Simulation summary

| Formula | Space group | Functional | Result |
|---|---|---|---|
| Mn3AlC | Pm-3m, No. 221 | MACE-MPA-0 (machine-learned potential) | cell volume V 56.47 Å³; number of atoms in the cell 5 |
| InGa3AsP3 | R3m, No. 160 | PET-OMAD-S (machine-learned potential) | unit cell volume (hexagonal axes) 529.5 Å³; number of formula units Z 3; volume per atom 22.06 Å³ |